{"formula": "triclinic Na₁₀Mn₂O₉", "sg": "P1̄, No. 2", "xc": "r2SCAN+U", "net magnetic moment μ [μB/atom]": 0.29}
{"formula": "monoclinic Ag₂In₂SiS₆", "sg": "Cc, No. 9", "xc": "r2SCAN+rVV10", "net magnetic moment μ [μB/atom]": 0.00}
{"formula": "triclinic Ge₃Te₂Cl₆", "sg": "P1̄, No. 2", "xc": "r2SCAN+rVV10", "net magnetic moment μ [μB/atom]": 0.00}
{"formula": "FePt3Ni2", "sg": "P-1", "case": "P-1 order", "xc": "PBEsol", "net magnetic moment μ [μB/atom]": 0.88}
{"formula": "CsNiAsO4", "sg": "R-3", "xc": "r2SCAN+U", "net magnetic moment μ [μB/atom]": 0.00}
{"formula": "triclinic Sr₁₃Mn₈O₃₀", "sg": "P1̄, No. 2", "xc": "r2SCAN+U", "net magnetic moment μ [μB/atom]": 0.00}
{"formula": "tetragonal YSc₈", "sg": "I4/mmm, No. 139", "xc": "r2SCAN", "net magnetic moment μ [μB/atom]": 0.92}
{"formula": "monoclinic CaLaFeSnO₆", "sg": "Pc, No. 7", "xc": "r2SCAN+U", "net magnetic moment μ [μB/atom]": 0.00}
{"formula": "monoclinic NaZrBr₄", "sg": "P2/m, No. 10", "xc": "r2SCAN+rVV10", "net magnetic moment μ [μB/atom]": 0.00}
{"formula": "HfCoRu2C", "sg": "P4/mmm", "xc": "r2SCAN", "net magnetic moment μ [μB/atom]": 0.23}
{"formula": "triclinic CsNaY₃(O₂)F₉", "sg": "P1, No. 1", "xc": "r2SCAN+rVV10", "net magnetic moment μ [μB/atom]": 0.00}
{"formula": "tetragonal TiFe₂In", "sg": "P4/mmm, No. 123", "xc": "LDA", "net magnetic moment μ [μB/atom]": 0.68}